DFT results

Task: estimate the DFT (r2SCAN) result for Ca1 Mg1 Rb2 Sb2 [P4̄m2].
Answer: shear modulus (Hill average) 12.16 GPa, Young's modulus (Hill average) 30.69 GPa, elastic constant C11 44.94 GPa, elastic constant C12 9.62 GPa, elastic constant C13 13.29 GPa and elastic constant C33 32.57 GPa

Task: estimate the hybrid DFT (HSE06) result for Tm on Mg's site in MgGa2SiAs4 [I-42m] (remark: 4f levels left out).
Answer: transition level above valence band (+1/0) 1.54 eV and transition level below conduction band (+1/0) 0.01 eV

Q: What does DFT (r2SCAN) give for a Ta₅Si₃/InGaP₂(001) Schottky junction?
A: The interface energy is 0.88 J/m².

Task: estimate the r2SCAN0 result for Cr3Si-type Mo₃Si.
Answer: isotropic shear modulus 159 GPa, isotropic Young's modulus 402 GPa, isotropic Poisson's ratio 0.267, elastic constant C11 551 GPa, elastic constant C12 155 GPa and elastic constant C13 155 GPa
Measurements on it find a Young's modulus of 304.11 GPa and a C11 of 505 GPa (single crystal, nanoindentation).